formula; space group; system; method; thermopower of the undoped material at 600 K with DOS-proportional scattering [μV K⁻¹]
SrSn2As2; R-3m; temperature: 600; scattering in proportion to the density of states in r²SCAN with spin-orbit coupling; 68